First-principles data

BaSi8 (space group R-3m) | PBEsol, at 300 K with vibrations | atomic volume at room temperature with phonon contributions (PBEsol): 22.16 Å3/atom